First-principles data

SnP$_{2}$Se$_{6}$ [R3] was studied in r2SCAN+rVV10, where its n-type DOS effective mass equals 0.29 m₀, its N$_{c}$ at 300 K equals 3.9e+18 per cm³, its energy of the next conduction band above the lowest one equals 1.73 eV, its hole effective mass m$_{p}$* equals 0.94 m₀, its m$_{dh}$* equals 3.8 m₀ and its hole effective density of states (Nv) at 300 K equals 1.9e+20 per cm³.
Within r2SCAN+rVV10, K$_{2}$CuSbCl$_{6}$ [P1] is found to have an n-type DOS effective mass of 2.0 m₀, a N$_{c}$ at 300 K of 7e+19 per cm³, an energy of the next conduction band above the lowest one of 0.51 eV, a hole effective mass m$_{p}$* of 3.4 m₀, a m$_{dh}$* of 5.4 m₀ and a hole effective density of states (Nv) at 300 K of 3.1e+20 per cm³.
EuLuCuS$_{3}$ [Cmcm] was studied in r2SCAN, where its n-type DOS effective mass equals 0.98 m₀, its N$_{c}$ at 300 K equals 2.4e+19 per cm³, its separation between the lowest conduction band and the next one of the same spin equals 0.27 eV, its spin splitting between the conduction band edges equals 0.01 eV, its m$_{dh}$* equals 36 m₀ and its hole effective density of states (Nv) at 300 K equals 5.3e+21 per cm³.
Bi$_{2}$Ti$_{2}$O$_{7}$ [Ima2] was studied in r2SCAN, where its n-type DOS effective mass equals 6.6 m₀, its N$_{c}$ at 300 K equals 4.2e+20 per cm³, its energy of the next conduction band above the lowest one equals 0.00 eV, its hole effective mass m$_{p}$* equals 4.1 m₀, its m$_{dh}$* equals 4.1 m₀ and its hole effective density of states (Nv) at 300 K equals 2.1e+20 per cm³.
CsTl2BiBr6 [R3] was studied in r2SCAN+rVV10, where its n-type DOS effective mass equals 6.1 m₀, its N$_{c}$ at 300 K equals 3.8e+20 per cm³, its energy of the next conduction band above the lowest one equals 0.09 eV, its hole effective mass m$_{p}$* equals 2.1 m₀, its m$_{dh}$* equals 2.2 m₀ and its hole effective density of states (Nv) at 300 K equals 8.3e+19 per cm³.
ZrH$_{2}$I$_{2}$Br$_{2}$ [C2/m] was studied in r2SCAN+rVV10, where its n-type DOS effective mass equals 3.1 m₀, its N$_{c}$ at 300 K equals 1.3e+20 per cm³, its energy of the next conduction band above the lowest one equals 1.52 eV, its hole effective mass m$_{p}$* equals 3.3 m₀, its m$_{dh}$* equals 7.5 m₀ and its hole effective density of states (Nv) at 300 K equals 5.2e+20 per cm³.
Cd(BrO$_{3}$)$_{2}$·2H$_{2}$O [P2$_{1}$2$_{1}$2$_{1}$] was studied in r2SCAN+rVV10, where its n-type DOS effective mass equals 5.1 m₀, its N$_{c}$ at 300 K equals 2.9e+20 per cm³, its energy of the next conduction band above the lowest one equals 0.00 eV, its hole effective mass m$_{p}$* equals 25 m₀, its m$_{dh}$* equals 16 m₀ and its hole effective density of states (Nv) at 300 K equals 1.7e+21 per cm³.
Rb2ThUN4 [P2/m] was studied in r2SCAN, where its n-type DOS effective mass equals 6.7 m₀, its N$_{c}$ at 300 K equals 4.4e+20 per cm³, its energy of the next conduction band above the lowest one equals 0.26 eV, its hole effective mass m$_{p}$* equals 1.1 m₀, its m$_{dh}$* equals 1.6 m₀ and its hole effective density of states (Nv) at 300 K equals 5.2e+19 per cm³.
rutile MgF2 [P42/mnm] was studied in r2SCAN, where its n-type DOS effective mass equals 0.54 m₀, its N$_{c}$ at 300 K equals 9.9e+18 per cm³, its energy of the next conduction band above the lowest one equals 4.99 eV, its hole effective mass m$_{p}$* equals 3.3 m₀, its m$_{dh}$* equals 3.1 m₀ and its hole effective density of states (Nv) at 300 K equals 1.4e+20 per cm³.
C$_{15}$H$_{15}$ClCuN$_{3}$ [Cmc2$_{1}$] was studied in r2SCAN+rVV10, where its n-type DOS effective mass equals 7.7 m₀, its N$_{c}$ at 300 K equals 5.3e+20 per cm³, its energy of the next conduction band above the lowest one equals 0.00 eV, its m$_{dh}$* equals 22 m₀, its hole effective density of states (Nv) at 300 K equals 2.5e+21 per cm³ and its energy offset between the first and second valence bands equals 0.00 eV.
C$_{10}$H$_{11}$F$_{4}$N$_{3}$O$_{6}$ [C2] was studied in r2SCAN+rVV10, where its n-type DOS effective mass equals 10 m₀, its N$_{c}$ at 300 K equals 8.1e+20 per cm³, its energy of the next conduction band above the lowest one equals 0.03 eV, its hole effective mass m$_{p}$* equals 12 m₀, its m$_{dh}$* equals 9.0 m₀ and its hole effective density of states (Nv) at 300 K equals 6.7e+20 per cm³.
Within r2SCAN, orthorhombic UPr₂S₅ [#62] is found to have an n-type DOS effective mass of 0.47 m₀, a N$_{c}$ at 300 K of 8e+18 per cm³, a separation between the lowest conduction band and the next one of the same spin of 0.14 eV, a spin splitting between the conduction band edges of 0.31 eV, a hole effective mass m$_{p}$* of 3.2 m₀ and a m$_{dh}$* of 2.5 m₀.
Within r2SCAN+rVV10, Ta2O5 [C2/m] is found to have an n-type DOS effective mass of 0.92 m₀, a N$_{c}$ at 300 K of 2.2e+19 per cm³, an energy of the next conduction band above the lowest one of 0.02 eV, a hole effective mass m$_{p}$* of 2.4 m₀, a m$_{dh}$* of 4.7 m₀ and a hole effective density of states (Nv) at 300 K of 2.6e+20 per cm³.
NH$_{4}$MnF$_{3}$ [Pnma] was studied in r2SCAN+U, where its n-type DOS effective mass equals 0.51 m₀, its N$_{c}$ at 300 K equals 9.2e+18 per cm³, its separation between the lowest conduction band and the next one of the same spin equals 1.44 eV, its hole effective mass m$_{p}$* equals 8.7 m₀, its m$_{dh}$* equals 18 m₀ and its hole effective density of states (Nv) at 300 K equals 2e+21 per cm³.
Within r2SCAN+rVV10, Cs2NdGdS4 [P-3m1] is found to have an n-type DOS effective mass of 1.2 m₀, a N$_{c}$ at 300 K of 3.5e+19 per cm³, a separation between the lowest conduction band and the next one of the same spin of 0.01 eV, a hole effective mass m$_{p}$* of 1.7 m₀, a m$_{dh}$* of 4.0 m₀ and a hole effective density of states (Nv) at 300 K of 2e+20 per cm³.
Sr$_{2}$PbV$_{2}$O$_{8}$ [R3m] was studied in r2SCAN, where its n-type DOS effective mass equals 4.3 m₀, its N$_{c}$ at 300 K equals 2.3e+20 per cm³, its energy of the next conduction band above the lowest one equals 0.22 eV, its hole effective mass m$_{p}$* equals 2.6 m₀, its m$_{dh}$* equals 8.1 m₀ and its hole effective density of states (Nv) at 300 K equals 5.8e+20 per cm³.
C6H6CdN8O4 [C2/c] was studied in r2SCAN+rVV10, where its n-type DOS effective mass equals 20 m₀, its N$_{c}$ at 300 K equals 2.2e+21 per cm³, its energy of the next conduction band above the lowest one equals 0.00 eV, its hole effective mass m$_{p}$* equals 16 m₀, its m$_{dh}$* equals 17 m₀ and its hole effective density of states (Nv) at 300 K equals 1.7e+21 per cm³.
Y(CH$_{3}$ON)$_{2}$(HCO$_{2}$)$_{3}$ [C2] was studied in r2SCAN, where its n-type DOS effective mass equals 11 m₀, its N$_{c}$ at 300 K equals 8.7e+20 per cm³, its energy of the next conduction band above the lowest one equals 0.05 eV, its hole effective mass m$_{p}$* equals 5.1 m₀, its m$_{dh}$* equals 5.2 m₀ and its hole effective density of states (Nv) at 300 K equals 3e+20 per cm³.
FrGdZnSe$_{3}$ [Cmcm] was studied in r2SCAN+rVV10, where its n-type DOS effective mass equals 1.1 m₀, its N$_{c}$ at 300 K equals 2.7e+19 per cm³, its separation between the lowest conduction band and the next one of the same spin equals 0.00 eV, its hole effective mass m$_{p}$* equals 0.79 m₀, its m$_{dh}$* equals 1.4 m₀ and its hole effective density of states (Nv) at 300 K equals 4.2e+19 per cm³.
Within r2SCAN, Na$_{3}$Nd$_{2}$YS$_{6}$ [C2/m] is found to have an n-type DOS effective mass of 1.4 m₀, a N$_{c}$ at 300 K of 4e+19 per cm³, an energy of the next conduction band above the lowest one of 0.38 eV, a hole effective mass m$_{p}$* of 1.4 m₀, a m$_{dh}$* of 4.5 m₀ and a hole effective density of states (Nv) at 300 K of 2.4e+20 per cm³.
CoPt(NH$_{3}$)$_{4}$(C$_{2}$O$_{4}$)$_{2}$·4H$_{2}$O [I222] was studied in r2SCAN+U+rVV10, where its n-type DOS effective mass equals 13 m₀, its N$_{c}$ at 300 K equals 1.2e+21 per cm³, its separation between the lowest conduction band and the next one of the same spin equals 0.07 eV, its spin splitting between the conduction band edges equals 0.01 eV, its hole effective mass m$_{p}$* equals 30 m₀ and its m$_{dh}$* equals 14 m₀.
AgInAs$_{2}$O$_{7}$ [C2/c] was studied in r2SCAN, where its n-type DOS effective mass equals 0.35 m₀, its N$_{c}$ at 300 K equals 5.1e+18 per cm³, its energy of the next conduction band above the lowest one equals 1.06 eV, its hole effective mass m$_{p}$* equals 9.9 m₀, its m$_{dh}$* equals 9.3 m₀ and its hole effective density of states (Nv) at 300 K equals 7.1e+20 per cm³.
TiVCoAl [F$\bar{4}$3m] was studied in r2SCAN, where its n-type DOS effective mass equals 9.2 m₀, its N$_{c}$ at 300 K equals 7e+20 per cm³, its separation between the lowest conduction band and the next one of the same spin equals 0.00 eV, its spin splitting between the conduction band edges equals 0.03 eV, its hole effective mass m$_{p}$* equals 0.89 m₀ and its m$_{dh}$* equals 1.1 m₀.
Rb$_{2}$HfI$_{2}$Cl$_{4}$ [I4/mmm] was studied in r2SCAN+rVV10, where its n-type DOS effective mass equals 5.2 m₀, its N$_{c}$ at 300 K equals 3e+20 per cm³, its energy of the next conduction band above the lowest one equals 0.00 eV, its hole effective mass m$_{p}$* equals 1.6 m₀, its m$_{dh}$* equals 2.8 m₀ and its hole effective density of states (Nv) at 300 K equals 1.2e+20 per cm³.